DFT results

Y<sub>2</sub>ScInN<sub>4</sub> [P4mm, tetragonal]
functional: r2SCAN
E<sub>form</sub>: -1.5 eV/atom

La<sub>4</sub>Cu<sub>2</sub>ZnMoO<sub>12</sub> [C2/m, monoclinic]
functional: r²SCAN+U
E<sub>form</sub>: -2.7 eV/atom

Ca<sub>5</sub>Pd<sub>2</sub>Sn [I4/mcm, tetragonal]
functional: r2SCAN
E<sub>form</sub>: -0.7 eV/atom

Fr<sub>2</sub>CsI<sub>3</sub>Cl<sub>6</sub> [C2/m, monoclinic]
functional: r2SCAN
E<sub>form</sub>: -1.4 eV/atom

ZnCd<sub>3</sub>Sb<sub>4</sub>P<sub>4</sub> [P1, triclinic]
functional: MACE-MPA-0 (machine-learned potential)
E<sub>form</sub>: 0.0 eV/atom

Zr<sub>6</sub>FeBi<sub>2</sub> [P-62m, hexagonal]
functional: r²SCAN-L
E<sub>form</sub>: -0.3 eV/atom

AmBrCl [Pnma]
functional: r²SCAN+rVV10
E<sub>form</sub>: -2.4 eV/atom

Ag<sub>4</sub>BrCl<sub>6</sub> [Cm, monoclinic]
functional: r²SCAN+rVV10
E<sub>form</sub>: -0.5 eV/atom

NaSrP [P-62m]
functional: r²SCAN+rVV10
E<sub>form</sub>: -1.0 eV/atom

V<sub>2</sub>MoS<sub>6</sub> [C2/m, monoclinic]
functional: mBEEF
remark: doubtful: it includes the strain energy of another functional's geometry
E<sub>form</sub>: -0.8 eV/atom

Tl<sub>2</sub>BiP<sub>2</sub>S<sub>7</sub> [C2/c, monoclinic]
functional: PBE+D3
remark: D3 may have made this false
E<sub>form</sub>: -0.4 eV/atom

ZrTiCN [R3m]
functional: r2SCAN
E<sub>form</sub>: -1.5 eV/atom

Ag3SeF [R3]
functional: r²SCAN+D3(BJ)
remark: doubtful: it includes the strain energy of another functional's geometry
E<sub>form</sub>: -0.5 eV/atom

CaCuAs [P6<sub>3</sub>/mmc, hexagonal]
functional: PBEsol+D3
E<sub>form</sub>: -0.8 eV/atom

FeMoCl<sub>6</sub> [P-62m, hexagonal]
functional: r²SCAN+U+rVV10
E<sub>form</sub>: -1.1 eV/atom

TaCoTe<sub>5</sub> [Cmcm, orthorhombic]
functional: rVV10
E<sub>form</sub>: -0.2 eV/atom